Simulation summary

Q: What does HSE06 give for AgN₂P [No. 122]?
A: The theoretical VBM–CBM gap is 3.37 eV.

Task: estimate the r2SCAN+rVV10 with HSE06 band edges result for Pmc21 AlInN2(010) [wurtzite (10-10)] on P21/m V2O5(001).
Answer: valence band step from the substrate to the film 1.71 eV and conduction band step from the substrate to the film 1.39 eV